CsMgH3 (space group P63/mmc) was studied in r2SCANh, where its volume of the unit cell (Z = 2) equals 183.8 Å³.